With MPB, on r²SCAN with the gap of HSE06, we obtain for Ga3Mo4Se11 (space group No. 150) a minimum pitch between two waveguides at 1550 nm of 1090 nm.